Simulation summary

DFT-r2SCAN gives tetragonal MgZr2Pt (P4mm) an electric field gradient V_zz at Mg of 0.09 ×10²¹ V/m², an asymmetry parameter of the electric field gradient at Mg of 0.00, a Mg NQCC (absolute value) of 0.453 MHz and a highest Mg NQR frequency of 0.136 MHz. optB86b-vdW predicts that monoclinic CoCu5 (P2/m) has a mean density of states in a window of roughly ±0.2 eV centred on E_F of 0.537 states/eV per atom, a spin polarization near the Fermi level of -36.63 % and a largest local spin magnetic moment μ_spin of 1.270 μB. DFT-HSE06 gives trigonal Rb3LaSb2O6 (P-3m1) a formation energy per atom of -1.98 eV/atom. DFT-r2SCAN predicts that calcium monosilicide on an a-ZrO2 substrate (remark: a learned potential made the glass; this method failed a lab check: effective work function on HfO₂) has an eWF of 3.57 eV. DFT-HSE06 predicts that orthorhombic CsLaCdTe3 (Cmcm) has an ε_inf of 5.74, a RI of 2.40, a birefringence δ of 0.343, an optical reflectivity at photon energies below E_g of 0.169 and an electronic part of the polarisability (α_el) of 34.5 Å³ per formula unit. DFT-r2SCAN predicts that Si50Te50 glass (remark: a learned potential made the glass) has a dielectric constant κ (static) of 12.199. G₀W₀@r2SCAN gives hexagonal Ti4CdC3 (P63/mmc) a τ_e at 2 eV (G₀W₀) of 6.2 fs, a single-shot GW inelastic MFP of excited electrons at 2 eV of 1.6 nm, a single-shot GW inelastic MFP of excited electrons at 5 eV of 0.5 nm, an inelastic lifetime τ of 2 eV holes in the G0W0 approximation of 8.9 fs and a G0W0 hole inelastic mean free path at 2 eV of 3.02 nm. DFT-HSE06 predicts that Rb2Li3GaO4 (Ibam) has a theoretical E_gap of 5.32 eV. DFT-r2SCAN predicts that YTc2 (P41212) has a formation energy per atom of -0.14 eV/atom. DFT-r2SCAN gives the Mössbauer signal from 119Sn nuclei in hexagonal Y3CuSnS7 (P63) an isomer shift at Sn nuclei (CaSnO3 or SnO2 standard) of 1.37 mm/s, a quadrupole splitting (QS) at the Sn site of 0.27 mm/s, an electric field gradient V_zz at Sn of -3.27 ×10²¹ V/m² and an asymmetry parameter of the electric field gradient at Sn of 0.00. r2SCAN+D3(BJ) gives orthorhombic ZnCd2S3 (Cmc21) a lowest zone-center optical phonon frequency (negative if imaginary) of 46.83 1/cm, a direction-averaged optical dielectric constant of 5.418 and a n_∞ (orientational average) of 2.328. DFT-HSE06 predicts that F replacing O in Hf12.5Al25O62.5 glass (remark: this method failed its lab check; a learned potential made the glass; the carrier often lies away from the defect) has a σ of ε(+1/0) − E_VBM over sites of 0.34 eV and a σ of ε(+1/-1) − E_VBM over sites of 0.31 eV.